Computed values

Formula; Space group; Theory; Remark; Result
KSrH₃; P4/nmm; PBE; -; "cell volume V 181.4 Å³; number of formula units Z 2; volume per atom 18.14 Å³"
CuVI₃; P6₃/m; r2SCAN; -; "conventional cell volume 310.8 Å³; number of atoms in the cell 10"
VTe₅; Cmcm; r2SCAN+rVV10; -; "volume of the unit cell (24 atoms) 758.9 Å³; volume per atom 31.62 Å³"
zinc-blende AlP; F-43m; GFN1-xTB (tight binding); -; unit-cell volume (Z = 4) 171.9 Å³
Pt₃In₅; I4/m; r2SCAN; -; "unit cell volume 664.3 Å³; number of atoms in the cell 32"
LiSeSbS; Pm; PET-OMAD-S (machine-learned potential); -; "volume of the conventional unit cell 88.08 Å³; number of atoms in the cell 4"
SrMnCdP; P4/nmm; HSE06; -; unit cell volume (Z = 2) 203.5 Å³
PbCu16In8B7Se31Br; P1; r2SCANh; -; "unit-cell volume 1357 Å³; number of atoms in the cell 64"
Ga4Cd; C2/m; BLYP; doubtful: it relaxed to a cell whose proportions differ from the given one's by over 8%; "unit cell volume (10 atoms) 243.2 Å³; volume per atom 24.32 Å³"
Li₈Mg₄₈Sc₇GaO₆₄; I4/mmm; r2SCAN; -; unit cell volume (Z = 2) 2386 Å³
ZrIrSi; Pnma; r2SCAN; -; "conventional cell volume 192.5 Å³; number of formula units Z 4"
LaRhSbO₆; P312; r2SCAN; -; "unit-cell volume 124.4 Å³; number of atoms in the cell 9"